Hg2GeTe4 in I-4 by r2SCAN+rVV10 -> pressure coefficient of the band gap dE_g/dP 4.3 meV/GPa, calculated volumetric deformation potential of the energy gap -0.14 eV, calculated change in the smallest direct energy gap per unit volumetric strain -0.14 eV, modulus of hydrostatic compression 32.7 GPa
ordered Mg0.25Cd0.25Zn0.5S in I-4 by r²SCAN -> shear modulus G 26 GPa, elastic modulus (E) 68 GPa
LaBiOTe2 in P4/nmm by r2SCAN+rVV10 shifted to the HSE06 gap -> calculated excess of the optical onset over the energy gap 0.01 eV, photon energy at which the direct absorption coefficient reaches 10 μm⁻¹ 0.99 eV, coefficient of direct absorption for 589 nm light 57 per μm, maximum theoretical PV efficiency for a 0.5-micrometer-thick absorber (direct absorption only) 30.2 %
Cu2TaAl in Cm by r²SCAN -> crystal density 10.18 g/cc, E_hull (compound itself excluded from the hull) 28 meV per atom, cohesive energy 5.05 eV per atom, Fermi-level density of states 0.41 per eV per atom
amorphous Ti47Zr27Al26 by r²SCAN (remark: a learned potential made the glass; some cells are partly ordered) -> volumetric mass density 4.85 g/cc
PdAu4Ag4 (001) in I4/mmm, 6.0 Å film by r²SCAN (remark: doubtful: the k-mesh, or the interpolation on it, may be too coarse) -> N(E) within ~0.2 eV of EF 0.317 states/eV per atom
DyScSb in P4/nmm by r2SCAN+rVV10 -> dysprosium 5d density of states at the Fermi energy per eV per dysprosium atom 0.79, scandium 3d density of states at the Fermi energy per eV per scandium atom 0.86, antimony 5s density of states at the Fermi energy per eV per antimony atom 0.006, antimony 5p density of states at the Fermi energy per eV per antimony atom 0.087
SrPdAu in C2/m by r²SCAN -> unscreened plasma energy of the conduction electrons 4.22 eV, smallest eigenvalue of the unscreened plasma frequency tensor 3.00 eV, opaque-surface solar absorptance α_sol 50 %, T_lum (film thickness 10 nm) 33 %, hyperbolic window width 0.00 eV, interband ε2 averaged over 800–2500 nm 14
Ba2CuNiO4 in C2/m, -2% biaxial strain in the (001) plane by r²SCAN -> total magnetic moment per atom 0.1 μB per atom
Sc2P3N7 in P-421m, valence-band holes by HSE06 + spin-orbit coupling -> maximum S²σ/τ at room temperature 14 ×10¹⁰ W/(m K² s), maximum S²σ/τ at 600 K 33 ×10¹⁰ W/(m K² s), maximum S²σ/τ at 900 K 44 ×10¹⁰ W/(m K² s)
Zr4V2In3C3 in C2/c by r²SCAN -> total magnetic moment per atom 0.0 μB per atom
Ba2Pt in R-3m by r2SCAN+rVV10 -> absorptive part of the interband relative permittivity at 0.5 eV 34, absorptive part of the interband relative permittivity at 0.75 eV 21, absorptive part of the interband relative permittivity at 1 eV 16, absorptive part of the interband relative permittivity at 1.25 eV 13, absorptive part of the interband relative permittivity at 1.5 eV 12, absorptive part of the interband relative permittivity at 2 eV 6.2
Ca3SSe2 in Immm by PBEsol -> lowest zone-center optical phonon frequency (negative if imaginary) 108.8 cm^-1, mean electronic dielectric constant ε∞ 5.633, average lattice thermal conductivity at room temperature 9.860 W/m·K, mean κ_lat of the monoisotopic crystal at room temperature 10.35 W/m·K, mean long-wavelength refractive index 2.373
Sr4AlNbO8 in P21/c by r²SCAN -> shear modulus G 49.4 GPa, elastic modulus (E) 127 GPa, Poisson's ratio σ 0.28, crystal density 4.87 g/cc, modulus of hydrostatic compression 97.7 GPa, A^U 0.09
SrInGeH in P3m1 by r²SCAN -> G_VRH 33.70 GPa, Young's modulus (Voigt–Reuss–Hill average) 81.00 GPa, C11 118.4 GPa, C12 34.43 GPa, C13 19.49 GPa, C33 56.00 GPa
SrZrIr2Al in I-4m2 by r²SCAN -> unscreened plasma energy of the conduction electrons 3.41 eV, smallest eigenvalue of the unscreened plasma frequency tensor 3.22 eV, lowest plasmon energy 14.20 eV, opaque-surface solar absorptance α_sol 49 %, T_lum (film thickness 10 nm) 26 %, hyperbolic window width 0.00 eV